DFT results

CuBaF6 (R-3m, no. 166); r²SCAN; volume magnetization μ0M: 0.11 T; degree of spin polarisation at the Fermi energy: 100 %